Computed values

SnPbSe₂ (space group #26) by r²SCAN+rVV10 (remark: doubtful: it includes the strain energy of another functional's geometry) → energy of mixing from SnSe and PbSe in the Pnma structure 9.805 meV/atom